Computed values

r²SCAN predicts that Ti3PtN (space group No. 74) has a nearest neighbours (Ti–N) of 2.06 Å and a nearest neighbours (Ti–Pt) of 2.58 Å. r²SCAN predicts that Ca3Ag8Al (space group No. 160) has a nearest neighbours (Ag–Ag) of 2.79 Å, a nearest neighbours (Ag–Al) of 3.09 Å and a nearest neighbours (Ca–Ag) of 3.14 Å.